Computed values

| crystal | space group | functional | magnetic moment [Bohr magnetons per atom] |
|---|---|---|---|
| LiScSb4O8 | P-4b2 | r2SCAN+rVV10 | 0.00 |